Computed values

monoclinic Ca3N4 (C2/m) was studied in r2SCAN meta-GGA, where its states at the Fermi level per eV per atom of its element (Ca 3d) equals 0.083 and its states at the Fermi level per eV per atom of its element (N 2p) equals 0.37.
monoclinic BaInNi (P21/m) was studied in r2SCAN+rVV10, where its quadrupole coupling size (Ni) equals 16.4 MHz, its highest NQR line (Ni) equals 8.35 MHz, its field gradient Vzz (In) equals -11.2 ×10²¹ V/m², its field gradient's asymmetry (In) equals 0.03, its quadrupole coupling size (In) equals 209 MHz and its highest NQR line (In) equals 34.8 MHz.
Within r2SCAN shifted to the HSE06 gap, monoclinic BaO3PdSr (C2/m) is found to have a refractive index at long wavelengths of 2.19, an electronic permittivity of 4.78, a refractive index at 589 nm of 2.29, a birefringence at long wavelengths of 0.215, a birefringence at 589 nm of 0.278 and an onset of direct absorption at 1 per μm of 3.35 eV.
Within DFT (PBEsol), PbIn2Te4 (I422) is found to have a formation energy of -0.26 eV/atom.
Within r2SCAN meta-GGA, monoclinic Cs2KO7RbV2 (C2/m) is found to have a calculated band gap of 3.89 eV.
monoclinic C2N2NiS2 (C2/m) was studied in HSE06 hybrid DFT, where its electronic permittivity equals 4.15, its refractive index equals 2.04, its birefringence equals 0.576, its reflectance below the gap equals 0.117 and its electronic polarisability equals 13.4 Å³ per formula unit.
The (10-14) surface plane of rhombohedral BiSbTe3 (R-3m) was studied in r2SCAN+rVV10, where its surface energy equals 0.47 J/m2.
cubic Os9W3Zr4 (Pm-3m) was studied in r2SCAN meta-GGA, where its net magnetic moment equals 0.00 μB/atom.